Simulation summary

crystal	symmetry	system	functional	remark	result
Sc4AsSe2	Cmcm	-	r2SCAN	-	colour CIELAB (L*) 70; colour CIELAB (a*) -3; colour CIELAB (b*) 11; colour CIELAB (C*) 11
C<sub>6</sub>H<sub>9</sub>TlF<sub>3</sub>NO	#14	-	rVV10	-	bulk modulus 15 GPa
lithium barium antimonide Li<sub>4</sub>Ba<sub>3</sub>Sb<sub>4</sub>	#71	holes in the valence band	r2SCAN+SOC	The undoped crystal's own electrons and holes change the coefficient by 10 μV/K or more up to 10²⁰ per cm³ at 300 K, up to 10²⁰ at 600 K and up to 10²⁰ at 900 K, and the second set's often at heavier doping and lower temperature too. Those values, of which some even have their sign reversed, hang on the overlap, and on giving electrons and holes the same relaxation time. r2SCAN can close a real gap. HSE06 gives these bands a gap of 0.02 eV	Seebeck coefficient at 600 K (doping 1e+18 per cm³) 4 μV/K; Seebeck coefficient at 600 K (doping 1e+19 per cm³) 7 μV/K; Seebeck coefficient at 600 K (doping 1e+20 per cm³) 36 μV/K; Seebeck coefficient at 600 K (doping 1e+21 per cm³) 39 μV/K
Li<sub>5</sub>Zn<sub>2</sub>Ni<sub>3</sub>In<sub>5</sub>O<sub>15</sub>	#63	-	r2SCAN	-	bulk modulus 126 GPa
Hf-Mo-Tl compound Hf<sub>2</sub>MoTl	#225	(1 1 0) surface plane	RPBE	-	adsorption energy of N by RPBE -2.15 eV
cubic SnF<sub>3</sub>(100)/orthorhombic RuSb<sub>2</sub>(010) interface	-	-	r2SCAN+rVV10	-	work of separation 0.47 J/m²; shortest distance across 2.37 Å; interface dipole 0.93 eV
barium mercury beryllium fluoride BaHgBe<sub>2</sub>F<sub>8</sub>	#12	-	r2SCAN shifted to the HSE06 gap	-	refractive index at long wavelengths 1.48; electronic permittivity 2.18; refractive index at 589 nm 1.48; birefringence at long wavelengths 0.027; birefringence at 589 nm 0.029; Abbe number 75
C8H20N2O2Sn	Aea2	-	r2SCAN+rVV10	-	nearest neighbours (H–C) 1.09 Å; nearest neighbours (C–O) 1.39 Å; nearest neighbours (N–C) 1.46 Å; nearest neighbours (Sn–O) 2.08 Å
zirconium ruthenium antimonide Zr<sub>6</sub>RuSb<sub>2</sub>	#189	-	r2SCAN	-	nearest neighbours (Zr–Ru) 2.66 Å; nearest neighbours (Zr–Sb) 3.01 Å
ordered Hf<sub>0.5</sub>Zr<sub>0.5</sub>Nb	#35	-	r2SCAN	-	nearest neighbours (Nb–Nb) 2.68 Å; nearest neighbours (Hf–Nb) 2.90 Å; nearest neighbours (Zr–Nb) 2.92 Å
ordered In<sub>1.5</sub>Ga<sub>0.5</sub>ScP<sub>3</sub>	#21	-	PET-OMAD-S (machine-learned potential)	-	volume 25 Å³/atom
As<sub>5</sub>P<sub>3</sub>	#1	-	LDA	doubtful: it relaxed to a cell whose proportions differ from the given one's by over 8%	volume 20 Å³/atom
RbBaNpS4	I4mm	-	r2SCAN+rVV10	-	nearest neighbours (Np–S) 2.50 Å; nearest neighbours (Ba–S) 3.17 Å; nearest neighbours (Rb–S) 3.17 Å
AgAuNb2Se4	P-3m1	-	r2SCAN	-	colour CIELAB (L*) 63; colour CIELAB (a*) 7; colour CIELAB (b*) -6; colour CIELAB (C*) 9
Li-Mg-Al compound Li<sub>2</sub>Mg<sub>6</sub>Al	#69	-	r2SCAN	-	magnetic moment 0.0 μB/atom
alpha-P3N5	C2/c	at 300 K	r2SCAN	-	median free path (heat carriers) 9.4 nm; median speed (heat carriers) 4.5 km/s; median lifetime (heat carriers) 2.3 ps
barium aluminum bromide BaAl<sub>2</sub>Br<sub>8</sub>	#13	-	r2SCAN+rVV10	-	mean Bader basin volume (Ba) 27.5 Å³; mean Bader basin volume (Al) 5.3 Å³; mean Bader basin volume (Br) 41.4 Å³
calcium lanthanum silver selenide CaLaAgSe<sub>3</sub>	#63	-	r2SCAN+rVV10	-	formation energy -1.7 eV/atom
Co-Cu-Ti compound CoCuTi<sub>2</sub>	#44	-	MACE-MPA-0 (machine-learned potential)	-	bulk modulus 128 GPa
SnTiSiGeO7	P1	-	MACE-MPA-0 (machine-learned potential)	without LO-TO splitting	highest zone-center phonon 874 cm-1
strontium hafnium oxide Sr<sub>2</sub>HfO<sub>4</sub>	#55	-	r2SCAN	-	elastic constant (C44) 75.9 GPa; elastic constant (C55) 44.9 GPa; elastic constant (C66) 70.2 GPa
copper selenide CuSe	#12	-	rVV10	-	density of states within about 0.4 eV of the Fermi level 0.384 states/eV per atom; highest zone-centre vibration of the computed cell 246.7 cm⁻¹
PbAs<sub>4</sub>Te<sub>7</sub>	#164	-	r2SCAN+rVV10	-	volume 29 Å³/atom
V<sub>2</sub>MnCoIr<sub>2</sub>Ga<sub>2</sub>	#115	-	r2SCAN	-	magnetic moment 0.0 μB/atom
ordered Ba<sub>0.5</sub>Sr<sub>1.5</sub>MgAs<sub>2</sub>	#8	+1.5% uniaxial strain along [001]	PBEsol	-	lowest optical phonon at the zone centre (negative if imaginary) 65.99 cm⁻¹
ordered Mg<sub>0.25</sub>Cd<sub>0.5</sub>Zn<sub>0.25</sub>O	#74	holes in the valence band	r2SCAN+SOC	The undoped crystal's own electrons and holes change the coefficient by 10 μV/K or more up to 10¹⁸ per cm³ at 900 K, and the second set's often at heavier doping and lower temperature too. Those values hang on the gap, and on giving electrons and holes the same relaxation time. r2SCAN usually makes a gap too narrow. HSE06 gives these bands a gap of 1.92 eV	highest power factor over relaxation time (300 K) 53 ×10¹⁰ W/(m K² s); highest power factor over relaxation time (600 K) 110 ×10¹⁰ W/(m K² s); highest power factor over relaxation time (900 K) 140 ×10¹⁰ W/(m K² s)
sodium thulium yttrium sulfide Na<sub>3</sub>TmY<sub>2</sub>S<sub>6</sub>	#12	-	r2SCAN shifted to the HSE06 gap	-	refractive index at 589 nm (perpendicular to the ab plane) 2.21; refractive index at 589 nm (along a) 2.34; refractive index at 589 nm (along b) 2.34
barium mercury phosphide Ba<sub>3</sub>Hg<sub>2</sub>P<sub>4</sub>	#12	-	r2SCAN+rVV10	-	states at Fermi level with spin-orbit coupling 0.08 per eV per atom
Y-Pt-In compound YPt<sub>4</sub>In<sub>4</sub>	#194	-	r2SCAN	-	mean phonon frequency (Y) 147 cm-1; mean phonon frequency (Pt) 92 cm-1; mean phonon frequency (In) 126 cm-1
vanadium palladium silicide V<sub>12</sub>PdSi<sub>3</sub>	#47	-	r2SCAN	-	nearest neighbours (V–V) 2.28 Å; nearest neighbours (V–Si) 2.59 Å; nearest neighbours (V–Pd) 2.62 Å
hexagonal CuAlO<sub>2</sub>(10-10)/cubic KMnF<sub>3</sub>(100) interface	-	-	r2SCAN+rVV10	-	work of separation 1.04 J/m²; shortest distance across 1.84 Å; interface dipole 1.98 eV
TlHSe	I4mm	-	LDA	-	formation energy -0.1 eV/atom